Computed values

| formula | theory | remark | result |
|---|---|---|---|
| film of Cu2SiS3(010) [Cc] on GeSb2Te4(0001) [R-3m] | r2SCAN+rVV10 with HSE06 band edges | - | valence band offset ΔEv (positive if lower in GeSb2Te4) -0.76 eV |
| film of CuInTe2(001) [I-42d] on CuI(100) [F-43m], lattice match 2 | r2SCAN+rVV10 with dielectric-dependent hybrid r2SCAN band edges | not checked against measurements | valence band offset ΔEv (positive if lower in CuI) 0.41 eV; conduction band offset ΔEc (positive if lower in CuI) -1.75 eV |
| film of Pr2O2Te(102) [I4/mmm] on AgScSe2(10-14) [P-3m1] | r2SCAN+rVV10 with HSE06 band edges | 4f levels left out | valence band offset ΔEv (positive if lower in AgScSe2) 0.131 eV; conduction band offset ΔEc (positive if lower in AgScSe2) 1.03 eV |
| film of CdSe(10-10) [P6_3mc] on BAsO4(100) [I-4] | r2SCAN+rVV10 with HSE06 band edges | - | valence band offset ΔEv (positive if lower in BAsO4) 5.18 eV; conduction band offset ΔEc (positive if lower in BAsO4) -0.104 eV |
| I-42d MgGeP2(100) on P-4m2 Si3Ge(110) [diamond structure (100)], fit 3 | r2SCAN+rVV10 with HSE06 band edges | not checked against measurements | valence band offset ΔEv (positive if lower in Si3Ge) -0.63 eV; conduction band offset ΔEc (positive if lower in Si3Ge) 0.64 eV |
| film of AgInSe2(103) [I-42d] on CuGaTe2(103) [I-42d], lattice match 2 | r2SCAN+rVV10 with dielectric-dependent hybrid r2SCAN band edges | not checked against measurements | valence band offset ΔEv (positive if lower in CuGaTe2) -0.85 eV; conduction band offset ΔEc (positive if lower in CuGaTe2) -0.94 eV |
| P-6m2 GaSe(0001) on R-3 SbI3(0001) | r2SCAN+rVV10 with HSE06 band edges | - | valence band offset ΔEv (positive if lower in SbI3) 0.803 eV; conduction band offset ΔEc (positive if lower in SbI3) 0.394 eV |
| film of HfO2(001) [P4_2/nmc] on ScN(100) [Fm-3m] | r2SCAN+rVV10 with HSE06 band edges | - | valence band offset ΔEv (positive if lower in ScN) -3.01 eV; conduction band offset ΔEc (positive if lower in ScN) 2.37 eV |
| film of BaTiO3(010) [Amm2] on TiCoSb(110) [F-43m] | r2SCAN+rVV10 with HSE06 band edges | - | valence band offset ΔEv (positive if lower in TiCoSb) -3.16 eV; conduction band offset ΔEc (positive if lower in TiCoSb) -1.04 eV |
| film of Sr3As4(010) [Fdd2] on BaTiO3(110) [P4mm] | r2SCAN+rVV10 with HSE06 band edges | - | valence band offset ΔEv (positive if lower in BaTiO3) 3.07 eV; conduction band offset ΔEc (positive if lower in BaTiO3) 0.911 eV |
| film of ZrSe2(0001) [P-3m1] on MgAl2Se4(0001) [R-3m] | r2SCAN+rVV10 with HSE06 band edges | - | valence band offset ΔEv (positive if lower in MgAl2Se4) -0.459 eV; conduction band offset ΔEc (positive if lower in MgAl2Se4) -1.57 eV |
| P-4m2 AlInP2(100) [zincblende (110)] on F-43m ZnSe(110) | r2SCAN+rVV10 with HSE06 band edges | not checked against measurements | valence band offset ΔEv (positive if lower in ZnSe) 0.48 eV; conduction band offset ΔEc (positive if lower in ZnSe) 0.32 eV |
| film of Ca3SiO(100) [Pnma] on AlGaAs2(100) [P-4m2] [zincblende (110)] | r2SCAN+rVV10 with HSE06 band edges | - | valence band offset ΔEv (positive if lower in AlGaAs2) 0.742 eV; conduction band offset ΔEc (positive if lower in AlGaAs2) -0.454 eV |
| film of MgF2(101) [P4_2/mnm] on Pb2O3(10-2) [P2_1/c] | r2SCAN+rVV10 with HSE06 band edges | - | valence band offset ΔEv (positive if lower in Pb2O3) -3.36 eV; conduction band offset ΔEc (positive if lower in Pb2O3) 4.28 eV |
| P4/nmm BaHfN2(001) on F-43m InSb(100) | r2SCAN+rVV10 with HSE06 band edges | - | valence band offset ΔEv (positive if lower in InSb) -0.854 eV; conduction band offset ΔEc (positive if lower in InSb) 1.20 eV |
| film of MnF2(100) [P4_2/mnm] on Ca2SiO4(100) [Pnma] | r2SCAN+rVV10 with HSE06 band edges | - | valence band offset ΔEv (positive if lower in Ca2SiO4) 0.767 eV; conduction band offset ΔEc (positive if lower in Ca2SiO4) -0.346 eV |
| Pa-3 RuSe2(100) on P-4m2 AlInP2(100) [zincblende (110)] | r2SCAN+rVV10 with HSE06 band edges | - | valence band offset ΔEv (positive if lower in AlInP2) -0.215 eV; conduction band offset ΔEc (positive if lower in AlInP2) -1.18 eV |
| film of BN(0001) [P6_3/mmc] on TeO2(101) [P4_12_12] | r2SCAN+rVV10 with HSE06 band edges | - | valence band offset ΔEv (positive if lower in TeO2) 0.32 eV; conduction band offset ΔEc (positive if lower in TeO2) 1.71 eV |
| R-3m CdCN2(01-12) on Cmc21 Zn2PN3(100) | r2SCAN+rVV10 with HSE06 band edges | - | valence band offset ΔEv (positive if lower in Zn2PN3) 0.293 eV; conduction band offset ΔEc (positive if lower in Zn2PN3) -0.322 eV |
| I-42d CdSnP2(110) on I-42d CuAlTe2(110) | r2SCAN+rVV10 with dielectric-dependent hybrid r2SCAN band edges | not checked against measurements | valence band offset ΔEv (positive if lower in CuAlTe2) -0.31 eV; conduction band offset ΔEc (positive if lower in CuAlTe2) -1.26 eV |
| film of LiF(100) [Fm-3m] on CdS(10-10) [P6_3mc] | r2SCAN+rVV10 with HSE06 band edges | - | valence band offset ΔEv (positive if lower in CdS) -3.65 eV; conduction band offset ΔEc (positive if lower in CdS) 6.00 eV |
| film of La2Si2O7(011) [P2_1/c] on WS2(0001) [P6_3/mmc] | r2SCAN+rVV10 with HSE06 band edges | - | valence band offset ΔEv (positive if lower in WS2) -0.32 eV; conduction band offset ΔEc (positive if lower in WS2) 5.12 eV |
| film of MgCl2(0001) [P-3m1] on PbTe(100) [Fm-3m] | r2SCAN+rVV10 with HSE06 band edges | - | valence band offset ΔEv (positive if lower in PbTe) -4.37 eV; conduction band offset ΔEc (positive if lower in PbTe) 2.25 eV |
| film of CaO2(001) [I4/mmm] on GeO2(100) [P4_2/mnm] | r2SCAN+rVV10 with HSE06 band edges | - | valence band offset ΔEv (positive if lower in GeO2) 3.00 eV; conduction band offset ΔEc (positive if lower in GeO2) 4.36 eV |